DFT results

* Nb2PtTe6 (C2/m): r2SCAN+rVV10 formation energy -0.5 eV/atom
* HfMgN4Zr2 (P2/m): r2SCAN elastic constant (C46) 5.9 GPa
* Mg2GaSbN4 (Pmn21): HSE06 computed band gap 2.7 eV
* amorphous SiO2/largely crystalline HfO2 stack with an Sc–Tc oxide layer, 50% Sc and 50% Tc: r2SCAN (remark: a learned potential made the glass) threshold shift -0.241 V, added thickness 4.041 Å
* AsCu6(12-30) surface (P6_3/m): r2SCAN work function 4.7 eV
* MgO6Ra2U (Fm-3m): r2SCAN mean Bader charge (Ra) 1.63 e, mean Bader charge (Mg) 1.76 e, mean Bader charge (U) 2.88 e, mean Bader charge (O) -1.32 e
* yttrium carbodiimide (Y2(CN2)3) (C2/m), vacancy on the N sublattice, Wyckoff position 4i (0.31, 0, 0.67), chemical potentials set by the decomposition products: r2SCAN with HSE06 band edges (remark: further charges may be stable) formation energy with Fermi level at valence band top (charge +1) -0.29 eV
* La2O9ScY3 (P3m1): PBEsol computed band gap 3.1 eV
* BaSm2NiO5 (Immm): r2SCAN+U elastic constant (C11) 272 GPa, elastic constant (C12) 58.7 GPa, elastic constant (C13) 106 GPa, elastic constant (C22) 256 GPa, elastic constant (C23) 70.9 GPa, elastic constant (C33) 244 GPa
* P6_3/mmc PdTe(0001)/Pm-3n Nb3Au(111): r2SCAN+rVV10 shortest distance across 2.78 Å
* As4CdGa4Se (R3m): r2SCAN mean Bader basin volume (Cd) 21.9 Å³, mean Bader basin volume (Ga) 16.8 Å³, mean Bader basin volume (As) 29.5 Å³, mean Bader basin volume (Se) 30.9 Å³
* AlMgSn2Sr (I-4m2): HSE12 computed band gap 0.0 eV
* MoO8Ta2 (Cmm2), cell parameters taken from V2MoO8: PBEsol lowest optical phonon at the zone centre (negative if imaginary) -234.9 cm⁻¹, mean electronic relative permittivity 5.157, long-wavelength refractive index (mean over directions) 2.271
* beta-silicon nitride (P6_3/m), defect pair of an O interstitial and C at the N position: PBE0 (remark: the host may rearrange around C_N–O_i(-3); the host may rearrange around O_i(-2)) binding energy (positive if they attract) (C_N(-1) + O_i(-2) → C_N–O_i(-3)) -0.78 eV
* CdCuInMgTe4 (I-4): r2SCAN+rVV10 formation energy -0.5 eV/atom
* GaInTe3 (Cc): HSE06+SOC undoped conductivity over relaxation time (600 K) 5.5e-05 ×10¹⁸ per Ω m s, undoped conductivity over relaxation time (900 K) 0.0050 ×10¹⁸ per Ω m s